DFT results

[r²SCAN] RbLiBaCaH₆ (F-43m): total magnetic moment = 0.00 μB per formula unit
[r2SCAN+rVV10] Te₆BrCl₂ (C2/m): total spin moment per formula unit = 0.00 μB